First-principles data

crystal & space group & theory & result \\
\hline
CoLa$_3$Ge & P2$_1$/m & r²SCAN & worst-axis ρ$_{0λ}$ 34.3 ×10⁻¹⁶ Ω m² \\
In$_2$CuBa$_3$ & C2/c & r²SCAN & worst-axis ρ$_{0λ}$ 81.2 ×10⁻¹⁶ Ω m² \\
Zr$_4$N$_3$S & P6$_3$/mmc & r²SCAN & worst-axis ρ$_{0λ}$ 29.3 ×10⁻¹⁶ Ω m² \\
Ga$_4$InCa$_5$ & P4/mmm & r²SCAN & worst-axis ρ$_{0λ}$ 13.6 ×10⁻¹⁶ Ω m² \\
Ga$_2$NiZr$_2$ & C2/m & r²SCAN & worst-axis ρ$_{0λ}$ 25.0 ×10⁻¹⁶ Ω m²; transport spin polarization P$_t$ 19 % \\
MgCaSi$_2$ & Pnma & r²SCAN & worst-axis ρ$_{0λ}$ 375 ×10⁻¹⁶ Ω m² \\
AlGaCu$_6$Sr$_2$ & R$\bar{3}$m & r²SCAN & worst-axis ρ$_{0λ}$ 21.5 ×10⁻¹⁶ Ω m² \\
IrTaY & Imma & r²SCAN & worst-axis ρ$_{0λ}$ 15.9 ×10⁻¹⁶ Ω m² \\
Ga$_8$Zn$_2$Ag & C2/m & r²SCAN & worst-axis ρ$_{0λ}$ 19.4 ×10⁻¹⁶ Ω m² \\
Co$_8$ZrMg$_3$ & P3m1 & r²SCAN & worst-axis ρ$_{0λ}$ 15.3 ×10⁻¹⁶ Ω m²; transport spin polarization P$_t$ 39 % \\
Eu3AsSe2 & Immm & r²SCAN+rVV10 & worst-axis ρ$_{0λ}$ 43.7 ×10⁻¹⁶ Ω m²; transport spin polarization P$_t$ 100 % \\
RuWTa$_3$ & Cmcm & r²SCAN & worst-axis ρ$_{0λ}$ 26.6 ×10⁻¹⁶ Ω m² \\
AgSnTe2 & R-3m & r²SCAN+rVV10 & worst-axis ρ$_{0λ}$ 24.8 ×10⁻¹⁶ Ω m² \\
AgMgSc & P$\bar{6}$2m & r²SCAN & worst-axis ρ$_{0λ}$ 19.7 ×10⁻¹⁶ Ω m² \\
InZr$_4$Ge & P4/mcc & r²SCAN & worst-axis ρ$_{0λ}$ 19.4 ×10⁻¹⁶ Ω m² \\
Zr$_3$Sc$_5$N$_8$ & R$\bar{3}$m & r²SCAN & worst-axis ρ$_{0λ}$ 12.8 ×10⁻¹⁶ Ω m² \\